First-principles data

Crystal, Symmetry, Method, Net moment per formula unit [μB]
Fe3PdC, Pm-3m, DFT-LDA, 6.31
monoclinic MnPdO2, "C2/m, no. 12", r2SCAN meta-GGA, 0.00
cubic Sc12Co6Cu, "Im-3, no. 204", r2SCAN meta-GGA, 1.08
tetragonal CaCu4Al8, "I4/mmm, no. 139", r2SCAN meta-GGA, 0.00